Calculated properties

crystal & space group & method & result \\
\hline
Mg4Ti2SiGeO12 & R3 & GGA-PBE & unit cell volume (hexagonal axes) 602.1 Å³; number of formula units Z 3; volume per atom 10.04 Å³ \\
BiW2O2Cl8 & P-1 & r2SCAN+U+rVV10 & volume of the unit cell (26 atoms) 637.0 Å³ \\
Tm2NiSn6 & Cmmm, #65 & r²SCAN & volume of the conventional unit cell (18 atoms) 424.1 Å³; volume per atom 23.56 Å³ \\
C$_{13}$H$_{17}$NO$_3$ & Cc & r2SCAN+rVV10 & volume of the conventional unit cell 1193 Å³; number of atoms in the cell 136; volume per atom 8.770 Å³ \\
Ga$_2$Sn$_2$Te$_5$ & P$\bar{3}$m1 & DFT-LDA & unit cell volume 252.0 Å³; number of formula units Z 1 \\
Hf2Zr2Si3Ge & Pm & SevenNet-l3i5 (machine-learned potential) & unit cell volume (8 atoms) 142.9 Å³; volume per atom 17.86 Å³ \\
bcc Fe & - & optB88-vdW & cell volume V 22.55 Å³; number of atoms in the cell 2 \\
Li & Im$\bar{3}$m & GGA-PBEsol & volume of the conventional unit cell (2 atoms) 40.62 Å³; volume per atom 20.31 Å³ \\
AuAgFr$_2$Cl$_6$ & I4/mmm & r²SCAN & unit cell volume (Z = 2) 610.1 Å³ \\
Hg$_2$CdTe$_3$ & Cmc2$_1$ & r²SCAN & unit cell volume (Z = 4) 852.0 Å³ \\
Hf$_6$GeSi & Pm$\bar{3}$ & GGA-PBEsol & cell volume V (8 atoms) 152.9 Å³; volume per atom 19.11 Å³ \\
monoclinic MgBa$_2$Si$_2$O$_7$ & - & r²SCAN & volume of the conventional unit cell (48 atoms) 716.2 Å³ \\
Co$_4$Sb$_4$TeSe$_3$ & R3 & PET-OMat-S (machine-learned potential) & cell volume V (hexagonal axes) 679.5 Å³; number of formula units Z 3; volume per atom 18.88 Å³ \\
SrIn2SnO6 & R3 & DFT-LDA & unit cell volume (hexagonal axes) 399.3 Å³; number of formula units Z 3; volume per atom 13.31 Å³ \\
In$_2$Te$_5$ & I4/m & PET-OMAD-S (machine-learned potential) & unit cell volume (Z = 2) 464.1 Å³; volume per atom 33.15 Å³ \\
CdHgS$_2$ & P3m1 & r2SCAN+rVV10 & volume of the unit cell 101.3 Å³; number of formula units Z 1 \\
Ti6RhCu & I4/mmm & r²SCAN & volume of the conventional unit cell (16 atoms) 251.2 Å³ \\
NiCo$_3$ & P6$_3$/mmc & r²SCAN & unit cell volume (Z = 2) 84.64 Å³ \\
PbAl2SnO6 & R3 & SevenNet-0 (machine-learned potential) & unit cell volume (hexagonal axes, 30 atoms) 337.9 Å³ \\
BiVO4 & P21/m & r²SCAN & volume of the conventional unit cell 160.9 Å³; number of atoms in the cell 12; volume per atom 13.41 Å³ \\
MnSiO$_4$H$_2$ & P4$_2$cm & GGA-PBE & volume of the unit cell 178.1 Å³; number of formula units Z 2 \\
Ga$_{24}$PbSi$_7$C$_8$N$_{24}$ & Cm & r2SCANh & volume of the unit cell (128 atoms) 1431 Å³ \\
BiSn$_2$SbSe$_5$ & R3m & r2SCAN+rVV10 & unit cell volume (hexagonal axes, Z = 3) 764.8 Å³; volume per atom 28.33 Å³ \\
In$_5$As$_2$Sb$_3$ & R3m & PET-OMat-S (machine-learned potential) & volume of the conventional unit cell (hexagonal axes) 1012 Å³; number of formula units Z 3; volume per atom 33.74 Å³ \\